Calculated properties

We ran DFT-r2SCAN on Pd3 Pt4 V2 (C2/m, #12) (remark: metallic, and in good metals electrons carry most of the heat) and found that its bulk over shear modulus is 2.29, its longitudinal sound speed is 4.79 km/s, its transverse sound speed is 2.52 km/s, its mean sound speed is 2.81 km/s, its Debye temperature is 343 K and its minimum lattice thermal conductivity is 0.91 W/(m K).
When Cu2 Eu1 Nb1 O8 Sr2 (I4/mcm, #140) is calculated with DFT-r2SCAN, the bulk over shear modulus is 1.82, the longitudinal sound speed is 6.20 km/s, the transverse sound speed is 3.49 km/s, the mean sound speed is 3.89 km/s, the Debye temperature is 499 K and the minimum lattice thermal conductivity is 1.4 W/(m K).